Simulation summary

| formula | space group | theory | net magnetization [Bohr magnetons per atom] |
|---|---|---|---|
| MgPbTe4Tl2 | I-42m | HSE06 | 0.0 |